Computed values

Crystal; Space group; Method; Remark; Result
tetragonal MoO2F; P4/mmm; r²SCAN+rVV10; -; total spin moment 0.00 μB per formula unit
cubic cesium sodium terbium chloride (Cs2NaTbCl6); Fm-3m; r²SCAN+rVV10; 4f moments left out; net moment per formula unit 0.00 μB
orthorhombic intermetallic ZrMnFe; Imma; r2SCAN; -; total magnetic moment per formula unit 3.61 μ_B
monoclinic strontium nickel platinum oxide (Sr2NiPtO6); C2/m; r2SCAN; -; net moment per formula unit 4.0 μB
orthorhombic intermetallic Mn3Co3Ni2; Immm; r2SCAN; another spin order may be lower; total magnetic moment 16.57 μB per formula unit
MgSb2; I4122; r²SCAN+rVV10; -; net moment 0.00 μB/formula unit
1T-VSe2; P-3m1; PBEsol; -; total magnetic moment per formula unit 0.71 μ_B
tetragonal intermetallic MoFe2Pt3; P4/mmm; WC; other calculations of this phase find no net moment; total spin moment 6.79 μB per formula unit
Na2NiO2; Cmc21; r²SCAN+U; -; total spin moment 0.00 μB per formula unit
tetragonal intermetallic ScCoSn; I4/mmm; r2SCAN; the magnetic order is undecided; magnetic moment 0.00 μB/formula unit
tetragonal manganese thallium arsenide (Mn2Tl3As2); I4/mmm; r2SCAN; -; total magnetic moment per formula unit 0.00 μ_B
Hf2TiVSe8; Pm; PBE; another spin order may be lower; magnetic moment 1.00 μB/formula unit
LiGdS2; R-3m; B3LYP; other calculations of this phase find no net moment; magnetic moment 7.0 μB per formula unit
orthorhombic lead tantalum selenide (PbTa2Se4); Imm2; r2SCAN; -; net moment per formula unit 0.00 μB
cubic magnesium titanium oxide (Mg3TiO4); Pm-3m; r2SCAN; -; magnetic moment 0.00 μB per formula unit
tetragonal yttrium scandium protactinium oxide (YScPa2O8); P-42m; r2SCAN; -; total magnetic moment per formula unit 0.00 μ_B
orthorhombic magnesium nickel oxide (MgNi2O3); Immm; PBEsol; other calculations of this phase find no net moment; magnetic moment per formula unit 3.71 μB
tetragonal intermetallic HfNi8; I4/mmm; rev-vdW-DF2; -; net magnetic moment 1.61 μB/formula unit
tetragonal thallium barium telluride (Tl2BaTe4); I422; r²SCAN+rVV10; -; total magnetic moment 0.00 μB/formula unit
trigonal manganese vanadium telluride (MnVTe2); P-3m1; r2SCAN; -; magnetic moment 0.00 μB/formula unit
monoclinic strontium aluminum ruthenium oxide (Sr6AlRu2O12); C2/m; r2SCAN; -; magnetic moment per formula unit 0.00 μB
rhombohedral sodium erbium sulfide (NaErS2); R-3m; r2SCAN; other calculations of this phase find no net moment; magnetic moment 3.00 μB/formula unit
triclinic cesium rubidium vanadium chloride (Cs2RbVCl6); P-1; r²SCAN+U; -; net moment per formula unit 2.0 μB
1T-SiTe2; P-3m1; r²SCAN+D4; -; total magnetic moment 0.00 μB/formula unit
orthorhombic intermetallic Rh7Ni5; Pmm2; r2SCAN; another spin order may be lower; net magnetic moment 8.25 μB/formula unit
orthorhombic niobium gallium germanide (NbGaGe); Fdd2; r2SCAN; -; total magnetic moment 0.00 μB/formula unit
orthorhombic zinc nickel rhodium oxide (ZnNiRhO4); Imma; r²SCAN+U; -; magnetic moment 1.00 μB/formula unit
Hg2Zn2(SO4)3; Cmcm; r²SCAN+rVV10; -; magnetic moment 0.00 μB/formula unit
monoclinic Ga2Si2O7; C2/m; r2SCAN; -; total spin moment 0.00 μB per formula unit
monoclinic intermetallic VPdAu; C2/m; r2SCAN; -; net moment per formula unit 0.00 μB
tetragonal intermetallic U2Co2Sn; P4/mbm; optPBE-vdW; -; magnetic moment 1.58 μB/formula unit
tetragonal intermetallic Fe6GaIn; P4/mmm; r²SCAN+SOC; another spin order may be lower; total spin moment per formula unit 15.08 μB